According to r2SCAN with HSE06 band edges, interstitial Ti in Ti3O3N2 (space group Cm) (in equilibrium with the phases into which the crystal would decompose) has a formation energy with Fermi level at valence band top (charge +3) of -4.66 eV.
At the r2SCAN+U level, La2MnCrO6 (space group P21/c) shows a Neel temperature of 55 K, a mean field temperature of 90 K, a Curie Weiss temperature of -48 K, a magnon bandwidth of 17 meV, a fastest magnon speed of 6.5 km/s and a slowest magnon speed of 2.4 km/s.
At the r2SCAN meta-GGA level, ZnPu2F8 (space group C2/m) shows a sizes of spin moments (with spin-orbit coupling, Pu) of 4.18 μB.
At the HSE06 hybrid DFT level, In2AsSb (space group P4/nmm) shows a density of states within about 0.2 eV of the Fermi level of 0.303 states/eV per atom.
According to r2SCAN meta-GGA, BaAuF6 (space group P-1) has a shear modulus of 22.9 GPa, a Young's modulus of 58.0 GPa, a Poisson ratio of 0.27, a density of 6.34 g/cm³, a hydrostatic bulk modulus of 40.0 GPa and a universal anisotropy index of 1.1.
According to r2SCAN meta-GGA, Hf3Pd4In (space group P4/mmm) has a quadrupole coupling size (In) of 8.44 MHz and a highest NQR line (In) of 1.41 MHz.
At the HSE06 hybrid DFT level, Mn2FeTa6O18 (space group C2/m) shows a theoretical band gap with spin-orbit coupling of 2.67 eV.
At the HSE06 hybrid DFT level, an O-on-F antisite defect in Pb2(SO4)F2 (space group C2/c) shows a transition level above valence band (+1/-1) of 0.74 eV and a transition level below conduction band (+1/-1) of 4.31 eV.
At the r2SCAN+rVV10 level, 119Sn Mössbauer spectroscopy of Sn2SbSe (space group P4mm) shows a mean isomer shift against CaSnO3 or SnO2 of 3.01 mm/s.
At the r2SCAN meta-GGA level, NaBiWO4(SeO4) (space group I-4) shows a hydrostatic bulk modulus of 81.4 GPa.
According to HSE06 hybrid DFT, Sc2GaAl3P6 (space group P31m) has an energy of formation of -0.8 eV per atom.
According to HSE06 hybrid DFT, isokite (CaMgPO4F) has a theoretical band gap of 7.6 eV.